Computed values

monoclinic MoMgCa2O6 (P2_1/c), evaluated at temperature T = 300 K
functional: DFT-r2SCAN
lattice contribution to the thermal conductivity parallel to a: 4.9 W/mK
lattice thermal conductivity along [010]: 4.5 W/mK
c-axis phonon thermal conductivity kph: 5.1 W/mK

triclinic Sn2CaO5 (P-1), evaluated at temperature T = 600 K
functional: DFT-r2SCAN
lattice component of thermal conductivity (κl): 2.0 W/mK
lattice thermal conductivity without isotope scattering: 2.0 W/mK
lattice thermal conductivity at a crystallite size of 100 nm: 1.8 W/mK
lattice thermal diffusivity: 0.69 mm²/s
volumetric heat capacity at constant volume: 2.93 MJ/(m³ K)
specific-heat-weighted anharmonic phonon linewidth in percent of frequency: 6.7